DFT results

* alpha-quartz SiO2 [P3221, No. 154], Ga_Si-Sn_Si complex: PBE0 (remark: some electrons of Ga_Si–Sn_Si(-2) may be the host's own) binding energy (positive if they attract) (Ga_Si(-1) + Sn_Si(-1) → Ga_Si–Sn_Si(-2)) -1.02 eV
* Fm-3m TaN(100)/P63/mmc PdTe(10-11) interface: r²SCAN+rVV10 work of separation 2.04 J/m², shortest distance across 2.16 Å, contact potential -1.85 eV